compound, space group, case, functional, surface ionization potential [eV]
Pb3SnTe4, Pm-3m, "(100) surface, ending in PbSnTe2 over Pb2Te2, from the bulk band edges", r²SCAN+rVV10, 4.02